DFT results

crystal; space group; method; result
Ir3Mg4P6Rh4; Pm-3n; PBEsol; "density 8.76 g/cm³; states at Fermi level 0.29 per eV per atom"
Cu3Al2RhO6; C2/m; PBEsol; "density 5.903 g/cm³; mean distance to the nearest neighbour 1.871 Å; lattice constant a 5.042 Å; lattice constant b 8.735 Å; lattice constant c 5.911 Å; β of the conventional cell 106.6 °"
K4BeP2; C2/m; r²SCAN+rVV10; "density 1.88 g/cm³; cohesive energy 2.56 eV/atom"
Bi2Sn5I10; R-3m; r²SCAN+rVV10; density 5.54 g/cm³